DFT results

PBEsol gives Ca2Bi (I4/mmm) a volume of the unit cell (12 atoms) of 385.4 Å³.
rVV10 predicts that HfSe2 (R-3m) has a volume of the unit cell (hexagonal axes) of 237.7 Å³ and a number of formula units Z of 3.